{"formula": "tetragonal CoAg₂F₆", "sg": "P4₂/mnm, No. 136", "xc": "r2SCAN+U", "energy above the convex hull [meV per atom]": 24, "DOS at EF [per eV per atom]": 0.40, "Sommerfeld constant without mass enhancement [mJ/(mol K²)]": 8.55, "theoretical density [g cm⁻³]": 5.16}
{"formula": "tetragonal Al₃ZnSr", "sg": "I4̄m2, No. 119", "xc": "r2SCAN", "energy above the convex hull [meV per atom]": 45, "cohesive energy Ec [eV/atom]": 3.08, "DOS at EF [per eV per atom]": 0.23, "Sommerfeld constant without mass enhancement [mJ/(mol K²)]": 2.70, "theoretical density [g cm⁻³]": 3.62}
{"formula": "orthorhombic In₂Zn₉Sr₃", "sg": "Immm, No. 71", "xc": "r2SCAN", "energy above the convex hull [meV per atom]": 90, "cohesive energy Ec [eV/atom]": 1.92, "DOS at EF [per eV per atom]": 0.45, "Sommerfeld constant without mass enhancement [mJ/(mol K²)]": 14.8, "theoretical density [g cm⁻³]": 6.07}
{"formula": "spinel Ti₂MgS₄", "sg": "Fd3̄m, No. 227", "xc": "r2SCAN", "energy above the convex hull [meV per atom]": 66, "cohesive energy Ec [eV/atom]": 4.86, "DOS at EF [per eV per atom]": 0.59, "Sommerfeld constant without mass enhancement [mJ/(mol K²)]": 9.66, "theoretical density [g cm⁻³]": 2.97}
{"formula": "tetragonal Pt₃YP", "sg": "P4mm, No. 99", "xc": "r2SCAN", "energy above the convex hull [meV per atom]": 0.0, "cohesive energy Ec [eV/atom]": 6.02, "DOS at EF [per eV per atom]": 0.40, "Sommerfeld constant without mass enhancement [mJ/(mol K²)]": 4.65, "theoretical density [g cm⁻³]": 13.5, "E_form (SOC) [eV/atom]": -1.085}
{"formula": "tetragonal Zn₄ZrMg₃", "sg": "P4/mmm, No. 123", "xc": "r2SCAN", "energy above the convex hull [meV per atom]": 46, "cohesive energy Ec [eV/atom]": 2.26, "DOS at EF [per eV per atom]": 0.31, "Sommerfeld constant without mass enhancement [mJ/(mol K²)]": 5.92, "theoretical density [g cm⁻³]": 5.09}
{"formula": "tetragonal Ga₂PtY₅", "sg": "I4/mcm, No. 140", "xc": "r2SCAN", "energy above the convex hull [meV per atom]": 61, "cohesive energy Ec [eV/atom]": 4.72, "DOS at EF [per eV per atom]": 0.77, "Sommerfeld constant without mass enhancement [mJ/(mol K²)]": 14.48, "theoretical density [g cm⁻³]": 6.43, "E_form (SOC) [eV/atom]": -0.720}
{"formula": "rhombohedral Al₃Pt₄La", "sg": "R3̄m, No. 166", "xc": "r2SCAN", "energy above the convex hull [meV per atom]": 0.0, "cohesive energy Ec [eV/atom]": 5.85, "DOS at EF [per eV per atom]": 0.26, "Sommerfeld constant without mass enhancement [mJ/(mol K²)]": 4.80, "theoretical density [g cm⁻³]": 11.73, "E_form (SOC) [eV/atom]": -1.143}
{"formula": "orthorhombic Ga₂NiEr", "sg": "Cmcm, No. 63", "xc": "r2SCAN", "energy above the convex hull [meV per atom]": 0.0, "DOS at EF [per eV per atom]": 0.36, "Sommerfeld constant without mass enhancement [mJ/(mol K²)]": 3.36, "theoretical density [g cm⁻³]": 9.13}
{"formula": "Sc2Ir12Si7", "sg": "P-6", "xc": "r2SCAN", "energy above the convex hull [meV per atom]": 0.0, "cohesive energy Ec [eV/atom]": 6.86, "DOS at EF [per eV per atom]": 0.26, "Sommerfeld constant without mass enhancement [mJ/(mol K²)]": 13.0, "theoretical density [g cm⁻³]": 14.05, "E_form (SOC) [eV/atom]": -0.825}
{"formula": "orthorhombic AlTa", "sg": "Cmcm, No. 63", "xc": "r2SCAN", "energy above the convex hull [meV per atom]": 75, "cohesive energy Ec [eV/atom]": 6.03, "DOS at EF [per eV per atom]": 0.47, "Sommerfeld constant without mass enhancement [mJ/(mol K²)]": 2.24, "theoretical density [g cm⁻³]": 10.44, "E_form (SOC) [eV/atom]": -0.262, "experimental value": "AlTa (phase not stated): formation enthalpy = -19.2 kcal/mol, or -0.416 eV/atom (298 K)"}
{"formula": "monoclinic Y₆GeS₅", "sg": "C2/m, No. 12", "xc": "r2SCAN", "energy above the convex hull [meV per atom]": 2, "cohesive energy Ec [eV/atom]": 5.73, "DOS at EF [per eV per atom]": 0.35, "Sommerfeld constant without mass enhancement [mJ/(mol K²)]": 10.0, "theoretical density [g cm⁻³]": 4.84}